Au4 B1 [No. 166] was studied in HSE06 (remark: doubtful: it includes the strain energy of another functional's geometry), where its E_f equals 0.33 eV atom⁻¹.
Nb5Se3S [Cm] was studied in PBEsol, where its E_f equals -0.83 eV atom⁻¹.
Within r²SCAN, Ti3Se [Cmcm] is found to have an E_f of -0.70 eV atom⁻¹.
Within r²SCAN, La1 Nb2 O6 [No. 12] is found to have an E_f of -3.14 eV atom⁻¹.
Within r²SCAN+rVV10, Bi4 La3 Y1 [No. 65] is found to have an E_f of -1.25 eV atom⁻¹.
Within PBEsol, SrAu2ZnSn [C2] is found to have an E_f of -0.51 eV atom⁻¹.
C4H9N9O5 [No. 2] was studied in r²SCAN+rVV10, where its E_f equals -0.26 eV atom⁻¹.
Mo4Ag [I4/m] was studied in r²SCAN+SOC, where its E_f equals 0.39 eV atom⁻¹.
Os2Si3 [Pbcn] was studied in revTPSS, where its E_f equals -0.51 eV atom⁻¹. In experiments on Os2Si3 (Pbcn), the formation enthalpy is -49.5 kcal/mol (298 K).
Within r²SCAN, Sr2Mg5Ga3 [Cmc21] is found to have an E_f of -0.27 eV atom⁻¹.
A random alloy of Sn0.25Ir0.75O2 [P42/mnm] was studied in r²SCAN, where its E_f equals -1.14 eV atom⁻¹.
Within PBE, La3Ni [Pnma] is found to have an E_f of -0.19 eV atom⁻¹. Measurements on it find a formation enthalpy of -52.1 kJ/mol.
Within r²SCAN+rVV10, a random solid solution of WSe1.267Te0.733 [No. 194] is found to have an E_f of -0.40 eV atom⁻¹.
Within LDA, Ag2 O4 Pd1 Pt1 [No. 10] is found to have an E_f of -0.59 eV atom⁻¹.
Within r²SCAN+U+rVV10, Ag5 Cl16 Mn3 [No. 8] is found to have an E_f of -0.90 eV atom⁻¹.
Co3 Zr7 [No. 186] was studied in r²SCAN, where its E_f equals -0.16 eV atom⁻¹.